TiMoAl₆ in C2/m, No. 12
functional: r2SCAN meta-GGA
unit-cell volume: 242.2 Å³
number of atoms in the cell: 16

TaNi₆In in P4/mmm, No. 123
functional: r2SCAN meta-GGA
unit cell volume (8 atoms): 98.10 Å³
volume per atom: 12.26 Å³

Fe₂Co₃Pt₃ in P4mm, No. 99
functional: EAM (force field)
volume of the conventional unit cell: 99.05 Å³
number of atoms in the cell: 8

Ga₂PSb in P3m1, No. 156
functional: r2SCAN meta-GGA
volume of the conventional unit cell: 97.66 Å³
number of formula units Z: 1

LiPd₂Sn in Fm-3m, No. 225
functional: r2SCAN meta-GGA
unit-cell volume (16 atoms): 249.3 Å³

alpha-Ta₂C in P-3m1, No. 164
functional: DFT (PBEsol)
volume of the conventional unit cell: 40.83 Å³
number of formula units Z: 1

Ti₅Cr in P4/mmm, No. 123
functional: r2SCAN+rVV10
volume of the conventional unit cell: 96.36 Å³
number of formula units Z: 1

CaTbPd₂P₂ in P6₃/mmc, No. 194
functional: r2SCAN meta-GGA
unit cell volume (Z = 2): 232.6 Å³

Al₇TiV₇BO₂₈ in P1, No. 1
functional: HSE06 hybrid DFT
volume of the conventional unit cell: 485.8 Å³
number of formula units Z: 1
volume per atom: 11.04 Å³

W₃MoTe₈ in P-6m2, No. 187
functional: rVV10
volume of the unit cell: 319.4 Å³
number of formula units Z: 1

Mg₃Pd₂CuGa₃ in P-62m, No. 189
functional: DFT (PBEsol)
cell volume (Z = 1): 141.9 Å³

GaScAlN3 in Imm2
functional: DFT (PBE)
cell volume (Z = 2): 119.7 Å³
volume per atom: 9.976 Å³

Cs₂Pd₃PtH₂ in R-3m, No. 166
functional: r2SCAN meta-GGA
volume of the conventional unit cell (hexagonal axes): 450.0 Å³
number of atoms in the cell: 24
volume per atom: 18.75 Å³

LiCl in P6₃mc, No. 186
functional: DFT (PBEsol)
cell volume V: 80.53 Å³
number of atoms in the cell: 4

Mo₄Pt₃Rh in Cmm2, No. 35
functional: DFT (PBEsol)
volume of the conventional unit cell (16 atoms): 235.3 Å³

Cs₂TeCl₄I₂ in I4/mmm, No. 139
functional: PBEsol+D3
cell volume V: 620.7 Å³
number of atoms in the cell: 18